Computed values

Compound, Symmetry, System, Functional, Result
Ag₂SiTe₃, "P2₁/c, no. 14", "(001) facet, top layer Ag, then Te", r2SCAN+rVV10, surface energy 0.3 J/m²
Pb₆Sb₂AsI₃, "C2/m, no. 12", -, r2SCAN+rVV10, nearest neighbours (Pb–As) 2.97 Å; nearest neighbours (Pb–Sb) 3.12 Å; nearest neighbours (Pb–I) 3.43 Å
BaSe₂, "I4/mmm, no. 139", -, r2SCAN with spin–orbit coupling, r2SCAN gap with the coupling 1.26 eV
Si, -, Ge_Si-Coᵢ pair, HSE, binding energy (positive if they attract) (Fermi level at the valence band's top) -0.01 eV; binding energy (positive if they attract) (Fermi level at mid-gap) -0.01 eV; binding energy (positive if they attract) (Fermi level at the conduction band's bottom) -0.06 eV; binding energy (positive if they attract) (between neutral defects) -0.05 eV